DFT results

| crystal | space group | theory | volume of the conventional unit cell [Å³] | number of formula units Z | volume per atom [Å³] |
|---|---|---|---|---|---|
| PtTa<sub>4</sub>Si | P4/mcc, #124 | PBE | 204.7 | 2 | 17.06 |